Q: What does HSE06+TS (on r2SCAN+rVV10's structures) give for titanium trisulfide (TiS<sub>3</sub>) in P2<sub>1</sub>/m, monoclinic (scheme: MBD-FI, parts: layers)?
A: The HSE06+TS exfoliation energy is 28.4 meV/Å^2.